DFT results

BEEF-vdW gives alpha-VAg3O4 a cell volume of 510.7 Å³ and a number of formula units Z of 4. Stillinger-Weber (force field) gives Zn2CdHgTe4 in P-42m a cell volume of 247.9 Å³ and a number of formula units Z of 1. DFT (LDA) gives tetragonal BHfN2Cl in No. 119 a cell volume (10 atoms) of 130.3 Å³ and a volume per atom of 13.03 Å³. DFT-PBE gives inverse Heusler NiMn2Si in No. 216 (remark: not the ground state) a cell volume of 181.6 Å³ and a number of atoms in the cell of 16. DFT (r2SCAN) gives triclinic Ru4Gd4La9Na3I20 in No. 1 a cell volume of 1535 Å³ and a number of atoms in the cell of 40. hybrid DFT (HSE06) gives Ir6Zn3ZrAl2 in Immm a cell volume of 338.8 Å³ and a number of formula units Z of 2. BLYP gives triclinic SnPd3Ni3Sr2 in No. 1 a cell volume of 180.3 Å³ and a number of atoms in the cell of 9. revPBE predicts that wurtzite GaAs in No. 186 has a cell volume (4 atoms) of 97.90 Å³. DFT (r2SCAN) predicts that monoclinic V3MoO8 in No. 12 has a cell volume (Z = 2) of 244.8 Å³. TPSS gives CsCl-type RuTa a cell volume (2 atoms) of 31.48 Å³. DFT (r2SCAN) predicts that chalcopyrite MgSiP2 in I-42d has a cell volume of 333.8 Å³ and a number of formula units Z of 4. r2SCAN+rVV10 predicts that orthorhombic TlPdCsSb2 in No. 63 has a cell volume of 668.8 Å³ and a number of atoms in the cell of 20. PBEsol+U predicts that tetragonal FeLaO3 in No. 127 has a cell volume of 120.7 Å³ and a number of atoms in the cell of 10. HISS predicts that orthorhombic Ga6CuCdCa2 in No. 21 has a cell volume of 393.5 Å³ and a number of formula units Z of 2. PET-OMAD-S (machine-learned potential) predicts that rhombohedral ZrHfAl4C5 in No. 160 has a cell volume (hexagonal axes, Z = 3) of 389.6 Å³ and a volume per atom of 11.81 Å³. HSE06+D3(BJ) predicts that monoclinic Pt2SnS6 in No. 12 has a cell volume of 349.3 Å³ and a number of atoms in the cell of 18. r2SCAN+D4 gives telluronevskite (Bi3TeSe2) a cell volume (12 atoms) of 383.5 Å³ and a volume per atom of 31.96 Å³. optB86b-vdW gives monoclinic Be2MgSeS2 in No. 9 a cell volume of 429.2 Å³, a number of formula units Z of 4 and a volume per atom of 17.89 Å³. MACE-MPA-0 (machine-learned potential) predicts that TiSi in Cmmm has a cell volume (Z = 2) of 57.73 Å³. DFT (r2SCAN) predicts that cubic Zn3Ta in No. 221 has a cell volume of 58.72 Å³ and a number of atoms in the cell of 4. r2SCAN+U gives Fe3Ge2O8 in Pnnm a cell volume of 303.7 Å³ and a number of atoms in the cell of 26. DFT (r2SCAN) gives cubic CdSe in No. 216 a cell volume of 230.8 Å³ and a number of atoms in the cell of 8. r2SCAN+rVV10 gives hexagonal Ni2SbAs in No. 187 a cell volume of 61.92 Å³ and a number of formula units Z of 1. hybrid DFT (HSE06) gives monoclinic La3GeSe2 in No. 12 a cell volume (12 atoms) of 350.2 Å³. hybrid DFT (HSE06) predicts that hexagonal ZnNaP in No. 194 has a cell volume (6 atoms) of 121.7 Å³. PBE+D3(BJ) predicts that orthorhombic InAuSSe in No. 25 has a cell volume (Z = 1) of 89.60 Å³ and a volume per atom of 22.40 Å³. DFT (r2SCAN) gives tetragonal Be2GeSiAs4 in No. 82 a cell volume of 309.6 Å³, a number of formula units Z of 2 and a volume per atom of 19.35 Å³. DFT-PBEsol gives monoclinic NiPdTi2Si4 in No. 6 a cell volume of 113.0 Å³ and a number of atoms in the cell of 8. PET-OMat-S (machine-learned potential) predicts that trigonal Al2PAs in No. 156 has a cell volume of 266.0 Å³ and a number of atoms in the cell of 12. rigid-ion Morse (force field) gives orthorhombic Zr2MgO5 in No. 63 a cell volume of 442.0 Å³, a number of formula units Z of 4 and a volume per atom of 13.81 Å³. r2SCAN+rVV10 predicts that monoclinic ThAlRbTe4 in No. 11 has a cell volume of 508.2 Å³ and a number of atoms in the cell of 14. hybrid DFT (HSE06) predicts that orthorhombic Sc2Se3 in No. 70 has a cell volume of 1938 Å³ and a number of formula units Z of 16.